According to MACE-MPA-0 (machine-learned potential), BaTi2AlO6 [Cm, monoclinic] has a mean atomic volume of 11.4 Å³/atom.